{"formula": "Zr6FeRu5", "sg": "Immm", "case": "ruthenium-99 Mössbauer spectra", "xc": "r²SCAN", "⟨δ⟩ relative to Ru metal [mm/s]": -0.01}
{"formula": "ScTa2Ru2", "sg": "Cmcm", "case": "ruthenium-99 Mössbauer spectra", "xc": "r²SCAN", "⟨δ⟩ relative to Ru metal [mm/s]": -0.04}